Computed values

## AgSnSbTe₃ [P2₁/m]
r²SCAN+rVV10 shifted to the HSE06 gap results
refractive index at 589 nm for light polarized along b: 4.02
real part of the refractive index at 589 nm with the electric field 5° off the a axis: 3.57
refractive index at 589 nm nearly normal to the ab plane: 4.96

## CsAg₂TaS₄ [Ama2]
r²SCAN+rVV10 shifted to the HSE06 gap results
refractive index at 589 nm for light polarized along a: 2.30
refractive index at 589 nm for light polarized along b: 2.36
refractive index along the c axis at 589 nm: 2.40

## Bi3O4At [P4/mmm]
r²SCAN shifted to the HSE06 gap+SOC results
ordinary index no at 589 nm (E ⊥ c): 2.94
refractive index along the c axis at 589 nm: 2.98

## RbAlCl4 [Pnma]
r²SCAN+rVV10 shifted to the HSE06 gap results
refractive index at 589 nm for light polarized along a: 1.63
refractive index at 589 nm for light polarized along b: 1.62
refractive index along the c axis at 589 nm: 1.62

## RuSbO₄ [I4₁md]
r²SCAN shifted to the HSE06 gap results
ordinary index no at 589 nm (E ⊥ c): 2.86
refractive index along the c axis at 589 nm: 3.07

## Y2CI2 [P-3m1]
r²SCAN+rVV10 shifted to the HSE06 gap results
ordinary index no at 589 nm (E ⊥ c): 2.67
refractive index along the c axis at 589 nm: 2.84

## perovskite SrTaO₂N
r²SCAN shifted to the HSE06 gap results
ordinary index no at 589 nm (E ⊥ c): 2.48
refractive index along the c axis at 589 nm: 3.42

## La(CN2)Cl [P21/m]
r²SCAN shifted to the HSE06 gap results
refractive index at 589 nm nearly normal to the ab plane: 1.94
refractive index at 589 nm for light polarized along b: 1.95
real part of the refractive index at 589 nm with the electric field 9° off the a axis: 2.41

## Li3YPu2S6 [C2/m]
r²SCAN shifted to the HSE06 gap results
refractive index at 589 nm normal to the ab plane: 2.30
refractive index at 589 nm for light polarized along a: 2.54
refractive index at 589 nm for light polarized along b: 2.60

## Li₄P₂O₇ [P1̄]
r²SCAN shifted to the HSE06 gap results
index of refraction at 43° to the b-axis for a wavelength of 589 nm: 1.53
real part of the refractive index at 589 nm with the electric field 42° off the a axis: 1.54
RI at 589 nm (43° from the c axis): 1.55

## Na₂Co₂TeO₆ [C2/m]
r²SCAN+U shifted to the HSE06 gap results
refractive index at 589 nm normal to the ab plane: 1.77
real part of the refractive index at 589 nm with the electric field 7° off the a axis: 1.91
index of refraction at 7° to the b-axis for a wavelength of 589 nm: 1.92

## Ni2SiO4 [Pnma]
r²SCAN+U shifted to the HSE06 gap results
refractive index at 589 nm for light polarized along a: 1.84
refractive index at 589 nm for light polarized along b: 1.85
refractive index along the c axis at 589 nm: 1.88
experiment: refractive index = 2.019 (orthorhombic, at 589 nm, greatest principal value), refractive index = 1.976 (orthorhombic, at 589 nm, least principal value)

## BaCuPo₂O₇ [Ama2]
r²SCAN shifted to the HSE06 gap results
refractive index at 589 nm for light polarized along a: 2.67
refractive index at 589 nm for light polarized along b: 2.41
refractive index along the c axis at 589 nm: 2.84

## Ba₃Al₄O₉ [P1̄]
r²SCAN shifted to the HSE06 gap results
RI at 589 nm (27° from the c axis): 1.71
index of refraction at 39° to the b-axis for a wavelength of 589 nm: 1.71
real part of the refractive index at 589 nm with the electric field 49° off the a axis: 1.72

## KMoF6 [Immm]
r²SCAN+U shifted to the HSE06 gap results
refractive index at 589 nm for light polarized along a: 1.43
refractive index at 589 nm for light polarized along b: 1.44
refractive index along the c axis at 589 nm: 1.43

## NaHoCdCl₆ [P3̄1c]
r²SCAN+rVV10 shifted to the HSE06 gap results
ordinary index no at 589 nm (E ⊥ c): 1.78
refractive index along the c axis at 589 nm: 1.76